According to r2SCAN with HSE06 band edges, a V_O center in barium molybdate (space group P21/m, monoclinic) (Wyckoff position 2e at (0.8, 0.25, 0.79)) (remark: further charges may be stable) has a number of unpaired electrons (q = +2) of 0.00, a number of unpaired electrons (q = +1) of 1 and a number of unpaired electrons (q = 0) of 0.00.

According to MACE-MPA-0 (machine-learned potential), V2AlC MAX phase (space group P63/mmc) (-1% biaxial strain in the (11-20) plane) has a cell volume per atom of 11.9 A^3/atom.

At the HSE06 level, AgCu3F7 (space group P-1, triclinic) shows a calculated lowest direct bandgap of 3.47 eV.

According to HSE06 + SOC, holes in the valence band of Cd2HgTe3 (space group Cc, monoclinic) has a S (900 K, doping 1e+18 cm⁻³) of 463 μV K⁻¹, a S (900 K, doping 1e+19 cm⁻³) of 403 μV K⁻¹, a S (900 K, doping 1e+20 cm⁻³) of 216 μV K⁻¹ and a S (900 K, doping 1e+21 cm⁻³) of 75 μV K⁻¹.

At the PBEsol level, Ca2Pd6Ga (space group C2/m) shows a cell volume per atom of 17.6 A^3/atom.

At the r2SCAN level, Pd3Pt2Sc4 (space group C2/m, monoclinic) shows a ρλ product along the least favorable axis of 19.3 ×10⁻¹⁶ Ω m².

At the LDA level, AgCl5Na4 (space group R-3m, rhombohedral) shows a cell volume per atom of 20.2 A^3/atom.

At the r2SCAN + SOC level, K2PdSe2 (space group Immm) (remark: The undoped crystal's own electrons and holes change the coefficient by 10 μV/K or more up to 10¹⁹ per cm³ at 900 K, and the second set's often at heavier doping and lower temperature too. Those values, of which some even have their sign reversed, hang on the gap, and on giving electrons and holes the same relaxation time. r2SCAN usually makes a gap too narrow. HSE06 gives these bands a gap of 1.62 eV) shows a Seebeck coefficient α at 600 K without doping of -527 μV K⁻¹ and a Seebeck coefficient α at 900 K without doping of -366 μV K⁻¹.